DFT results

Compound; Space group; Functional; Remark; Result
(H₃O)₂GeF₆·2H₂O; P2₁/c, no. 14; r²SCAN+rVV10; -; "mean Bader basin volume (Ge) 5.4 Å³; mean Bader basin volume (O) 18.9 Å³; mean Bader basin volume (H) 1.5 Å³; mean Bader basin volume (F) 14.7 Å³"
Pb₂CoNpO₈; Cmmm, no. 65; DFT (r2SCAN); -; volume 13.4 Å³/atom
Al₂GeO₅; Pnnm, no. 58; DFT (r2SCAN); "has imaginary modes; without LO-TO splitting"; highest zone-center phonon frequency 1005 cm-1
R-3m Bi(0001) on P63/mmc GaSe(0001); -; r²SCAN+rVV10; -; "shortest distance across 3.66 Å; interface dipole -0.01 eV"
TeSe₂; C2, no. 5; r²SCAN+rVV10 shifted to the HSE06 gap; -; "refractive index at long wavelengths 3.85; electronic permittivity 14.8; refractive index at 589 nm 4.55; birefringence at long wavelengths 0.815; birefringence at 589 nm 1.192; onset of direct absorption at 1 per μm 1.26 eV"
Sr₂Ca₂Sb₂O; I4/mmm, no. 139; r²SCAN+rVV10; -; net magnetic moment 0.00 μB/atom
tetragonal CoSn₂(110)/fcc Pt(100) stack; -; r²SCAN+rVV10; -; "work of separation 3.62 J/m²; shortest distance across 2.63 Å; contact potential -1.22 eV"
L21 Rh₂CuSn; -; r²SCAN+rVV10, corrected for spin-orbit coupling; -; formation energy -0.38 eV/atom